Calculated properties

## η-AuSn$_{4}$ (No. 68)
PBEsol+SOC results
electron phonon coupling lambda: 0.69
three lowest branches share of lambda: 25 %
superconducting temperature: 1.9 K
superconducting temperature anisotropic: 1.9 K
superconducting temperature by McMillan's formula: 2.1 K
superconducting temperature by Allen and Dynes formula: 2.2 K
observed: AuSn4 (orthorhombic, Aea2): superconducting temperature = 2.38 K

## cubic Laves phase GdPt$_{2}$
PBEsol results
electron phonon coupling lambda (carriers by spin, minority): 0.15
transport electron phonon coupling (carriers by spin, minority): 0.16

## RhIn$_{3}$ (No. 136)
r2SCAN results
electron phonon coupling lambda: 0.42
three lowest branches share of lambda: 21 %
superconducting temperature: 0.19 K
superconducting temperature anisotropic: 0.26 K
superconducting temperature by McMillan's formula: 0.22 K
superconducting temperature by Allen and Dynes formula: 0.23 K

## Mn$_{3}$Al$_{5}$ (No. 139)
PBEsol results
electron phonon coupling lambda (carriers by spin, minority): 0.24
transport electron phonon coupling (carriers by spin, minority): 0.24

## LaRhBN (No. 129)
r2SCAN results
electron phonon coupling lambda: 0.29
three lowest branches share of lambda: 22 %
superconducting temperature: 0.00 K
superconducting temperature anisotropic: 0.00 K
Sommerfeld coefficient with phonon enhancement: 2.4 mJ/(K² mol of formula units)
states of both spins at Fermi level: 0.20 per eV per atom